## ThRhSb (space group F-43m)
HSE06 results
computed Eg (direct): 1.66 eV

## iron(II) sulfide (space group P321, no. 150)
HSE06 results
computed Eg (direct): 2.62 eV
mass density: 4.51 g/cm³
experiment: FeS (P-62c): band gap 0.1 eV (p-type); FeS (troilite, P-62c): density 4.83 g/cm³ (at STP)

## Hg2O12S3Zn2 (space group C2/c, no. 15)
HSE06 results
computed Eg (direct): 4.50 eV

## HKTe (space group R3m, no. 160)
HSE06 results
computed Eg (direct): 3.47 eV

## potassium permanganate (space group I41/a, no. 88)
r2SCAN+U results
computed Eg (direct): 2.19 eV

## Cs2PbSn (space group Pmmn, no. 59)
HSE06 results
computed Eg (direct): 1.43 eV

## ordered BaCd0.8Zn1.2O3 (space group C2/m, no. 12)
HSE06 results
computed Eg (direct): 2.78 eV

## MgIO4(IO3) (space group C2)
HSE06 results
computed Eg (direct): 2.64 eV

## α-tungsten trioxide (space group P4/ncc, no. 130)
HSE06 results
computed Eg (direct): 2.40 eV
experiment: WO3 (P21/c): smallest direct gap 3.5 eV (direct optical gap, photoelectrochemical)

## Br6Hg2NaTa (space group Fm-3m, no. 225)
HSE06 results
computed Eg (direct): 1.71 eV

## NaO2S (space group P2/c, no. 13)
HSE06 results
computed Eg (direct): 3.46 eV

## AgCd2InSe4 (space group Pmn21, no. 31)
HSE06 results
computed Eg (direct): 1.29 eV

## Ca2NPSr (space group Pnma, no. 62)
r2SCANh results
computed Eg (direct): 1.88 eV
mass density: 3.14 g/cm³
energy relative to the most stable decomposition products: 16 meV per atom

## CaMgTi2N4 (space group R-3m)
r²SCAN results
computed Eg (direct): 1.68 eV

## GaLaN2 (space group I-42d, no. 122)
r2SCANh results
computed Eg (direct): 3.19 eV
mass density: 6.80 g/cm³
energy relative to the most stable decomposition products: 152 meV per atom

## ClF2NO2 (space group P2/m, no. 10)
HSE06 results
computed Eg (direct): 3.59 eV